Computed values

Q: What does r2SCAN give for PuB2C in R-3m?
A: The unit cell volume (hexagonal axes) is 413.3 Å³ and the number of formula units Z is 9.